Simulation summary

[r²SCAN] orthorhombic Rb₂CoH₅ (Cmcm): conventional cell volume = 515.2 Å³, number of atoms in the cell = 32
[sX-LDA] tetragonal HfTe (I4₁md): conventional cell volume (Z = 4) = 175.4 Å³, volume per atom = 21.93 Å³